Simulation summary

Within HSE06, AcCrUO₆ [P3̄1c] is found to have a maximum absolute site-projected moment within Cr spheres of 2.44 μ_B. Within HSE06, SrCuBe₂F₈ [C2/m] is found to have a maximum absolute site-projected moment within Cu spheres of 0.83 μ_B.